DFT results

Q: What does r2SCAN+rVV10 give for OsSe6 [C2/c, monoclinic]?
A: The net moment per formula unit is 0.00 μB.

Task: estimate the PBE result for RuNb4 [I4/m, tetragonal].
Answer: net moment per formula unit 0.00 μB